First-principles data

[HSE] rhombohedral Na4BeP2 in R-3m: theoretical least direct gap = 1.80 eV, theoretical band gap with spin-orbit coupling = 1.65 eV